DFT results

Within r2SCAN, Ta3IrAl2 in P6/mmm is found to have a total magnetization of 0.00 μB per formula unit. CuAl$_{2}$O$_{3}$(OH) in Pmn2$_{1}$, No. 31 was studied in r²SCAN+D4, where its total magnetization equals 0.00 μB per formula unit. Within LDA, FeNi$_{4}$Cu$_{2}$ in C2/m, No. 12 is found to have a total magnetization of 4.38 μB per formula unit. NdCoGe$_{3}$ in I4mm, No. 107 was studied in r2SCAN (remark: 4f moments left out), where its total magnetization equals 0.00 μB per formula unit. Within r2SCAN, calcium tellurate in Pbcn, No. 60 is found to have a total magnetization of 0.00 μB per formula unit. Within r2SCAN, ErTiP in P4/nmm, No. 129 (remark: 4f moments left out; the magnetic order is undecided) is found to have a total magnetization of 0.52 μB per formula unit. Within HSE06, Cs2KLaH6 in Fm-3m is found to have a total magnetization of 0.00 μB per formula unit. Pb$_{2}$Hf$_{5}$N$_{4}$ in R$\bar{3}$m, No. 166 was studied in r2SCAN, where its total magnetization equals 0.00 μB per formula unit. Within N12, FePd$_{8}$Cu$_{2}$ in C2/m, No. 12 is found to have a total magnetization of 4.94 μB per formula unit. Within PBE, BaBiCuS$_{3}$ in P4/nmm, No. 129 is found to have a total magnetization of 0.00 μB per formula unit. Within PBEsol+SOC, PuBr3-type neodymium bromide (remark: other calculations of this phase find no net moment) is found to have a total magnetization of 2.96 μB per formula unit. Within HSE06, DyAuS$_{2}$ in R$\bar{3}$m, No. 166 (remark: 4f moments left out) is found to have a total magnetization of 0.00 μB per formula unit.